First-principles data

Formula	Symmetry	System	Functional	Result
IrSb2(010) surface	P21/c	13.1 Å thick film	HSE06 hybrid DFT	CBM depth below vacuum 4.65 eV
Ta3W2Mo	P4/mmm	-	r2SCAN meta-GGA	bulk modulus K 251 GPa